PBEsol + SOC predicts that trigonal dihafnium nitride (Hf$_2$N) [P$\bar{3}$m1] has a plasma energy of 4.2 eV, a root mean square Fermi speed of 0.33 ×10⁶ m/s, a states of both spins at Fermi level of 0.91 per eV per atom, an electron phonon coupling lambda of 0.62, a transport electron phonon coupling of 0.69 and a phonon energy below which half of the transport coupling lies of 16 meV.

r²SCAN predicts that tetragonal NbMo$_7$ [P4/mmm] has a plasma energy of 6.7 eV, a root mean square Fermi speed of 0.80 ×10⁶ m/s, a states of both spins at Fermi level of 0.43 per eV per atom, an electron phonon coupling lambda of 0.27, a transport electron phonon coupling of 0.29 and a phonon energy below which half of the transport coupling lies of 25 meV.

PBEsol + SOC predicts that Hf3Te2 [I4/mmm] has a plasma energy (a) of 3.5 eV and a plasma energy (c) of 1.6 eV.

r²SCAN predicts that hexagonal InNbS$_2$ [P$\bar{6}$m2] has a plasma energy of 3.1 eV, a root mean square Fermi speed of 0.43 ×10⁶ m/s, a coupling weighted logarithmic mean phonon energy of 9.7 meV, a coupling weighted root mean square phonon energy of 20 meV, a lambda times mean square phonon energy of 290 meV² and a phonon energy below which half of lambda lies of 10 meV.

PBEsol + SOC predicts that orthorhombic Ba$_4$PtGa$_3$ [Pmm2] has a plasma energy of 2.2 eV, a root mean square Fermi speed of 0.27 ×10⁶ m/s, a states of both spins at Fermi level of 0.85 per eV per atom, an electron phonon coupling lambda of 0.81, a transport electron phonon coupling of 0.79 and a phonon energy below which half of the transport coupling lies of 6.6 meV.

r²SCAN predicts that hexagonal ScCd$_3$ [P6$_3$/mmc] has a plasma energy (a) of 4.4 eV and a plasma energy (c) of 4.5 eV.

r²SCAN gives tetragonal LaRh$_2$Zn$_4$ [P4$_2$/mnm] a plasma energy of 4.8 eV, a root mean square Fermi speed of 0.65 ×10⁶ m/s, a states of both spins at Fermi level of 0.34 per eV per atom, an electron phonon coupling lambda of 0.39, a transport electron phonon coupling of 0.39 and a phonon energy below which half of the transport coupling lies of 9.5 meV.

r²SCAN gives Zr2CN [R-3m] a plasma energy of 6.5 eV, a root mean square Fermi speed of 0.91 ×10⁶ m/s, a coupling weighted logarithmic mean phonon energy of 38 meV, a coupling weighted root mean square phonon energy of 47 meV, a lambda times mean square phonon energy of 1100 meV² and a phonon energy below which half of lambda lies of 34 meV.

r²SCAN gives SrPdSi3 [I4mm] a plasma energy (a) of 5.8 eV and a plasma energy (c) of 4.0 eV.

r²SCAN gives Sc4Bi3Se [Cmmm] a plasma energy of 3.2 eV, a root mean square Fermi speed of 0.54 ×10⁶ m/s, a coupling weighted logarithmic mean phonon energy of 16 meV, a coupling weighted root mean square phonon energy of 18 meV, a lambda times mean square phonon energy of 81 meV² and a phonon energy below which half of lambda lies of 18 meV.

PBEsol + SOC gives Mo2RhPt [Pmm2] a plasma energy of 5.7 eV, a root mean square Fermi speed of 0.58 ×10⁶ m/s, a states of both spins at Fermi level of 0.54 per eV per atom, an electron phonon coupling lambda of 0.32, a transport electron phonon coupling of 0.34 and a phonon energy below which half of the transport coupling lies of 23 meV.

r²SCAN gives tetragonal ScAu$_4$ [I4/m] a plasma energy of 4.7 eV, a root mean square Fermi speed of 0.72 ×10⁶ m/s, a coupling weighted logarithmic mean phonon energy of 11 meV, a coupling weighted root mean square phonon energy of 14 meV, a lambda times mean square phonon energy of 44 meV² and a phonon energy below which half of lambda lies of 9.2 meV.

r²SCAN gives RuRh2Ga3 [P4/mmm] a plasma energy of 4.8 eV, a root mean square Fermi speed of 0.68 ×10⁶ m/s, a coupling weighted logarithmic mean phonon energy of 15 meV, a coupling weighted root mean square phonon energy of 17 meV, a lambda times mean square phonon energy of 79 meV² and a phonon energy below which half of lambda lies of 14 meV.

r²SCAN gives orthorhombic YCu$_2$ [Imma] a plasma energy (a) of 5.2 eV, a plasma energy (b) of 3.8 eV and a plasma energy (c) of 3.8 eV.

r²SCAN predicts that hexagonal TbAgSn [P6$_3$mc] has a plasma energy of 1.9 eV, a root mean square Fermi speed of 0.51 ×10⁶ m/s, a coupling weighted logarithmic mean phonon energy of 11 meV, a coupling weighted root mean square phonon energy of 13 meV, a lambda times mean square phonon energy of 14 meV² and a phonon energy below which half of lambda lies of 11 meV.

r²SCAN predicts that YMgAlGe2 [P3m1] has a plasma energy of 1.7 eV, a root mean square Fermi speed of 0.39 ×10⁶ m/s, a coupling weighted logarithmic mean phonon energy of 19 meV, a coupling weighted root mean square phonon energy of 23 meV, a lambda times mean square phonon energy of 100 meV² and a phonon energy below which half of lambda lies of 19 meV.